* m-GaTe: SCAN conventional cell volume (Z = 12) 757.0 Å³
* ZrPdCuSn (F-43m): r2SCAN+SOC conventional cell volume (16 atoms) 275.6 Å³, volume per atom 17.22 Å³
* YInSc2Al2N6 (Cm): GGA-PBEsol conventional cell volume 264.3 Å³, number of formula units Z 2
* InAl3N3P (Pm): GGA-PBEsol conventional cell volume 109.0 Å³, number of formula units Z 1
* PtAl4 (R-3m): r2SCAN+SOC conventional cell volume (hexagonal axes) 234.4 Å³, number of formula units Z 3, volume per atom 15.63 Å³
* Tl2PdAs4Se8 (C2/c): r2SCAN+rVV10 conventional cell volume 1625 Å³, number of atoms in the cell 60
* SiSeF8 (P-3): r2SCAN+rVV10 conventional cell volume (Z = 4) 549.2 Å³
* Ba2FeTaO6 (Fm-3m): HSE (remark: not the ground state) conventional cell volume (40 atoms) 530.9 Å³
* InAl3As4 (P-43m): GFN1-xTB (tight binding) conventional cell volume 181.0 Å³, number of formula units Z 1
* Ag (Im-3m): r²SCAN conventional cell volume (2 atoms) 34.98 Å³, volume per atom 17.49 Å³
* Cu3GaTe4 (Pmn21): r2SCAN+rVV10 conventional cell volume 409.6 Å³, number of atoms in the cell 16, volume per atom 25.60 Å³
* AgAsSe3F6 (C2/m): r2SCAN+rVV10 conventional cell volume 734.4 Å³, number of formula units Z 4, volume per atom 16.69 Å³